formula & symmetry & case & functional & result \\
\hline
delta-molybdenum mononitride & P6$_3$mc & $\mathrm{Li_{Mo}}$ (site 1 of 2), site fraction 1/16 & DFT-LDA & electronic DOS in a window of about ±0.4 eV centered on the Fermi energy 0.421 states/eV per atom \\
PbSn$_2$GeSe$_8$ & P2/m & +3% [100]/[010] shear strain & SCAN+rVV10 & electronic DOS in a window of about ±0.4 eV centered on the Fermi energy 0.500 states/eV per atom \\
AgPdLa$_2$Ge$_2$ & P$\bar{6}$m2 & $\mathrm{V_{Pd}}^{0}$, 24 atoms/cell & DFT (PBEsol) & electronic DOS in a window of about ±0.4 eV centered on the Fermi energy 0.695 states/eV per atom \\
InPt$_2$Zr & P4$_2$/mmc & - & DFT (PBEsol) & electronic DOS in a window of about ±0.4 eV centered on the Fermi energy 0.652 states/eV per atom \\
TaW3S7Te & P3m1 & - & rev-vdW-DF2 & electronic DOS in a window of about ±0.4 eV centered on the Fermi energy 0.223 states/eV per atom \\
PbSc$_2$Ge & Pm & - & r2SCAN meta-GGA & electronic DOS in a window of about ±0.4 eV centered on the Fermi energy 0.533 states/eV per atom; highest Gamma-point phonon wavenumber of the calculated cell 239.3 cm-1; ΔE$_{mix}$ vs. Cmcm ScPb and Cmcm ScGe 79.78 meV atom⁻¹ \\
cobalt distannide & I4/mcm & - & WC & electronic DOS in a window of about ±0.4 eV centered on the Fermi energy 0.576 states/eV per atom \\
Ni$_3$Pt$_4$TiSi$_8$ & Pm & $\mathrm{Ni_{Pt}}^{0}$ (site 2 of 4), 32 atoms/cell & DFT (PBEsol) & electronic DOS in a window of about ±0.4 eV centered on the Fermi energy 0.422 states/eV per atom \\